Calculated properties

Na2CeCu2Te4 (C2/m, #12) by HSE06 → calculated electronic band gap 0.00 eV
SrMg14FeO16 (Pmmm), at 300 K by r2SCAN+U → phonon frequency at which cumulative κ_lat reaches 50% of the total 127 cm-1, phonon frequency at which cumulative κ_lat reaches 90% of the total 417 cm-1